Simulation summary

Within DFT-PBEsol, monoclinic Hg4TeSSe2 (space group Pm) is found to have an average nearest-neighbor distance at the 4-coordinate Hg site of 2.678 Å.